monoclinic Pt2CoK2S4 [C2/m]; HSE06 hybrid DFT; birefringence at 248 nm on HSE06's bands 0.324; refractive index at 248 nm on HSE06's bands 2.20